Computed values

With DFT-r2SCAN, we obtain for orthorhombic HfNb4In (space group #65) an imaginary part of the interband dielectric function at 0.5 eV of 85, an imaginary part of the interband dielectric function at 0.75 eV of 70, an imaginary part of the interband dielectric function at 1 eV of 55, an imaginary part of the interband dielectric function at 1.25 eV of 45, an imaginary part of the interband dielectric function at 1.5 eV of 33 and an imaginary part of the interband dielectric function at 2 eV of 23.

With DFT-r2SCAN, we obtain for cubic Sc3CBi (space group #221) an imaginary part of the interband dielectric function at 3 eV of 8.8 and an imaginary part of the interband dielectric function at 5 eV of 9.0.

With DFT-r2SCAN, we obtain for Mg6Ni2In (space group Immm) an imaginary part of the interband dielectric function at 0.5 eV of 107, an imaginary part of the interband dielectric function at 0.75 eV of 65, an imaginary part of the interband dielectric function at 1 eV of 38, an imaginary part of the interband dielectric function at 1.25 eV of 32, an imaginary part of the interband dielectric function at 1.5 eV of 29 and an imaginary part of the interband dielectric function at 2 eV of 23.

With DFT-r2SCAN, we obtain for tetragonal YRu4Si2 (space group #136) an imaginary part of the interband dielectric function at 0.5 eV of 77, an imaginary part of the interband dielectric function at 0.75 eV of 47, an imaginary part of the interband dielectric function at 1 eV of 37, an imaginary part of the interband dielectric function at 1.25 eV of 33, an imaginary part of the interband dielectric function at 1.5 eV of 33 and an imaginary part of the interband dielectric function at 2 eV of 34.

With DFT-r2SCAN, we obtain for tetragonal TaV2Mn3 (space group #123) an imaginary part of the interband dielectric function at 3 eV of 20 and an imaginary part of the interband dielectric function at 5 eV of 11.

Calculations on CeZn2Ga2 (space group I4/mmm) with DFT-r2SCAN yield an imaginary part of the interband dielectric function at 3 eV of 18 and an imaginary part of the interband dielectric function at 5 eV of 8.0.

With DFT-r2SCAN, we obtain for orthorhombic DyPt2Si (space group #62) an imaginary part of the interband dielectric function at 0.5 eV of 39, an imaginary part of the interband dielectric function at 0.75 eV of 28, an imaginary part of the interband dielectric function at 1 eV of 21, an imaginary part of the interband dielectric function at 1.25 eV of 22, an imaginary part of the interband dielectric function at 1.5 eV of 21 and an imaginary part of the interband dielectric function at 2 eV of 21.

Calculations on hexagonal Y3Mg3PtAl2 (space group #189) with DFT-r2SCAN yield an imaginary part of the interband dielectric function at 3 eV of 7.8 and an imaginary part of the interband dielectric function at 5 eV of 7.8.

Calculations on hexagonal Rb2LaF6 (space group #189) with DFT-r2SCAN yield an imaginary part of the interband dielectric function at 3 eV of 0.00 and an imaginary part of the interband dielectric function at 5 eV of 0.00.

With DFT-r2SCAN, we obtain for Ti2CoGe2 (space group C2/m) an imaginary part of the interband dielectric function at 3 eV of 15 and an imaginary part of the interband dielectric function at 5 eV of 11.

Calculations on Ni9IrZn2 (space group P4/mmm) with DFT-r2SCAN yield an imaginary part of the interband dielectric function at 0.5 eV of 71, an imaginary part of the interband dielectric function at 0.75 eV of 74, an imaginary part of the interband dielectric function at 1 eV of 71, an imaginary part of the interband dielectric function at 1.25 eV of 48, an imaginary part of the interband dielectric function at 1.5 eV of 35 and an imaginary part of the interband dielectric function at 2 eV of 24.

Calculations on tetragonal Pd15CuBi4 (space group #123) with DFT-r2SCAN yield an imaginary part of the interband dielectric function at 0.5 eV of 65, an imaginary part of the interband dielectric function at 0.75 eV of 57, an imaginary part of the interband dielectric function at 1 eV of 52, an imaginary part of the interband dielectric function at 1.25 eV of 41, an imaginary part of the interband dielectric function at 1.5 eV of 38 and an imaginary part of the interband dielectric function at 2 eV of 35.